DFT results

CrMgO₄ [Cmcm]
functional: DFT-r2SCAN
magnetic moment per formula unit: 0.00 μB

Co₄FeCr₃ [I4/mmm]
functional: DFT (LDA)
remark: doubtful; other calculations of this phase find no net moment
total spin moment per formula unit: 1.02 μB

Nb₃Ta₃Sb₂ [P4mm]
functional: DFT-r2SCAN
total spin moment: 0.00 μB/formula unit

YSb [R3̄m]
functional: r2SCAN+rVV10
total magnetic moment per formula unit: 0.00 μB

TiZr₃N [C2/m]
functional: DFT-r2SCAN
net moment: 0.00 μB per formula unit

Mn₂NaSbSe [P4mm]
functional: DFT-r2SCAN
total spin moment: 0.00 μB per formula unit

KCuSc2S4 [Cmcm]
functional: r2SCAN+rVV10
total spin moment: 0.00 μB/formula unit

Be4GaAsTe4 [R3m]
functional: r2SCAN+rVV10
total spin moment: 0.00 μB/formula unit

Ga₂GeTe [I4̄2d]
functional: rev-vdW-DF2
total magnetic moment per formula unit: 0.00 μB

UMgF₅ [C2/c]
functional: r2SCAN+U
magnetic moment per formula unit: 3.00 μB

defect chalcopyrite Al₂CdS₄ [I4̄]
functional: DFT-r2SCAN
net magnetic moment per formula unit: 0.00 μB

Cr₃NiCaO₈ [R3̄m]
functional: PBE+U
remark: another spin order may be lower
magnetic moment per formula unit: 8.00 μB

SrTe [P6₃/mmc]
functional: DFT-r2SCAN
net moment: 0.00 μB per formula unit

rutile NbO₂
functional: DFT-r2SCAN
magnetic moment: 0.00 μB/formula unit

CoIrZr₂ [R3̄m]
functional: OFR2
magnetic moment: 0.00 μB per formula unit

Cu₃Pt₂ [R3̄m]
functional: DFT-r2SCAN
magnetic moment: 0.00 μB per formula unit